compound	space group	system	method	remark	result
SnGe	F-43m	+1.5% biaxial strain in the (001) plane	HSE06	-	E_strain 3.708 meV per atom; mean in-plane stress σ∥ (positive = tensile) 1.374 GPa
NbTi₄N₄	No. 87	-	r²SCAN	-	atomic volume 10.7 Å³/atom
Ge₆Si₅C₃	No. 8	-	r²SCAN	-	atomic volume 16.6 Å³/atom
Cu₃Pt₃Mn₂	No. 47	-	r²SCAN	-	formation enthalpy -0.41 eV/atom
BeMgO₂	No. 33	-	r²SCAN	-	energy above the convex hull 103 meV per atom; E_coh 5.67 eV/atom; density ρ 3.00 g/cc
MoW₈	No. 139	-	r²SCAN	-	number of 5d electrons per tungsten atom in filled states 4.9; centre of gravity of the occupied W 5d states with respect to the Fermi energy -3.25 eV; number of 4d electrons per molybdenum atom in filled states 5.2; centre of gravity of the occupied Mo 4d states with respect to the Fermi energy -3.14 eV
amorphous P0.8La0.2O2.3 on 4H-SiC	-	-	r²SCAN with hybrid band edges	a learned potential made the glass	ΔEv (barrier for holes) 1.251 eV
AgNi₄Hf	No. 216	-	r²SCAN	-	magnetic moment per atom 0.00 Bohr magnetons per atom
Pd5PbSb	P4/mmm	-	MACE-MPA-0 (machine-learned potential)	-	atomic volume 18.4 Å³/atom
Ge	-	Al–Al defect pair (Al(Ge)–Al(Ge))	r²SCAN	-	pairing energy (positive = bound) for Al(Ge)[-] + Al(Ge)[-] ⇌ (Al(Ge)-Al(Ge))[2-] -0.83 eV
Al₂SrSe₄	No. 66	N on the Se site (N(Se)), site 8l at 0.24 0.92 0, in the growth that favours it most	r²SCAN+rVV10 with HSE06 band edges	-	defect formation enthalpy with the Fermi energy at midgap 2.22 eV
TiRhAs	F-43m	at 300 K	r²SCAN	-	frequency at 50% cumulative lattice thermal conductivity for 100 nm grains 109 1/cm; frequency at 90% cumulative lattice thermal conductivity for 100 nm grains 190 1/cm
CsCl-type SrTe	Pm-3m	-	PBEsol	-	atomic volume 32.5 Å³/atom
R-3 ZnPdF6(01-12) on Fm-3m K2Se(111)	-	-	r²SCAN+rVV10 with HSE06 band edges	-	valence band offset of ZnPdF₆ with respect to K₂Se -1.07 eV; conduction band offset of ZnPdF₆ with respect to K₂Se -0.13 eV
K₂Mg₂AsBi	No. 99	-	r²SCAN	-	calculated smallest direct gap 1.144 eV
rhombohedral KNbO3	R3m	+4.5% shear strain between [11-20] and [1-100]	PBEsol	-	E_strain 5.798 meV per atom; stress in shear 3.240 GPa